Computed values

formula  space group  functional  result
C10H15LiO2S  P-1  r2SCAN+rVV10  unit cell volume 522.0 Å³; number of atoms in the cell 58
lithium thallium titanium fluoride (LiTlTiF6)  P312  hybrid DFT (HSE06)  unit-cell volume 146.8 Å³; number of atoms in the cell 9
sodium dysprosium thulium sulfide (Na2DyTmS4)  P2/m  DFT (r2SCAN)  cell volume V (Z = 1) 177.8 Å³
Mg3Hf2TiPd6 intermetallic  Cmmm  DFT-PBEsol  unit cell volume (Z = 2) 399.1 Å³
ruthenium aluminum phosphide (Ru6Al5P)  Immm  PET-OMat-S (machine-learned potential)  volume of the unit cell (Z = 2) 318.3 Å³; volume per atom 13.26 Å³
hafnium vanadium nitride (HfV3N4)  Pm-3m  DFT-PBEsol  cell volume (Z = 1) 74.68 Å³
Sc3Rh2Al intermetallic  P4/mmm  MACE-MPA-0 (machine-learned potential)  volume of the unit cell (6 atoms) 106.2 Å³
AuAgSn  F-43m  DFT-PBEsol  cell volume V 260.6 Å³; number of atoms in the cell 12